Calculated properties

Compound  Space group  Case  Method  Median MFP of heat-carrying phonons [nm]  v_median of heat-carrying phonons [km s⁻¹]  Median lifetime of heat-carrying phonons [ps]
NiTiF6  R-3  at 600 kelvin  r²SCAN+U  6.5  2.9  2.1
SrSnTeO6  P312  at 600 kelvin  r²SCAN  17  2.7  6.4
Cu2MnGaS4  I-42m  at 300 kelvin  r²SCAN  150  2.5  56
YPaS4  C2/m  at 600 kelvin  r²SCAN+rVV10  26  2.7  10
MgTe  P42/mnm  at 300 kelvin  r²SCAN+rVV10  32  1.6  17
Ba2Cu(PO4)2  C2/m  at 300 kelvin  r²SCAN  19  2.5  6.9
CuBe2GaTe4  I-42m  at 600 kelvin  r²SCAN+rVV10  68  2.1  30
BeCdGe2As4  I-4  at 300 kelvin  r²SCAN  270  2.3  100
MnS2  P-3m1  at 600 K  r²SCAN+rVV10  30  3.2  7.4
ordered Mg0.2Cd0.8Te  I-4m2  at 300 kelvin  r²SCAN+rVV10  130  1.5  82
Mg3Ta2O8  C2/c  at 300 kelvin  r²SCAN  52  2.6  19
AlTaO4  I41/a  at 300 kelvin  r²SCAN  29  3.6  7.9
Y3SbO7  P-1  at 300 kelvin  r²SCAN  59  3.7  14
MgSnTe2  P3m1  at 300 K  r²SCAN+rVV10  26  1.4  18
NiGeO3  R-3  at 300 K  r²SCAN+U  77  4.0  15
BiInTe  Pnma  at 300 kelvin  r²SCAN+rVV10  50  1.2  38
CaMn(CO3)2  R-3  at 300 kelvin  r²SCAN+U  14  3.3  3.7
Cu2InGaS4  I-42m  at 600 kelvin  r²SCAN  64  2.5  27
Ti3O3N2  Cmc21  at 600 kelvin  r²SCAN  21  4.1  3.8
BiGeSbO6  P312  at 600 kelvin  r²SCAN  7.0  2.5  3.6
Sr3CoN3  P63/m  at 600 kelvin  r²SCAN  21  2.7  7.6
Se2S  C2  at 300 kelvin  r²SCAN+rVV10  10  1.9  4.8
CuCrZrS4  Cm  at 300 kelvin  r²SCAN  57  2.8  20
ordered Mg0.5Zn0.5Se  P-4m2  at 300 kelvin  r²SCAN+rVV10  100  2.2  44
CuCoPdO4  Imma  at 600 kelvin  r²SCAN+U  38  3.2  10
Yb2Sn2O7 pyrochlore  -  at 600 kelvin  r²SCAN  38  3.1  7.5
YAcO2Se  P4mm  at 600 kelvin  r²SCAN  45  2.4  16
Cs2GeCl6  Fm-3m  at 300 kelvin  r²SCAN+rVV10  12  1.5  7.1
Ca2LaInTe4  P2/m  at 300 kelvin  r²SCAN+rVV10  23  1.5  12
Ca3Al2N4  C2/c  at 600 kelvin  r²SCAN  12  4.4  2.4
BaY2ZnO5  Pnma  at 300 kelvin  r²SCAN  34  2.9  10
Fr2VCl6  I4/mmm  at 300 kelvin  r²SCAN+U+rVV10  22  1.4  14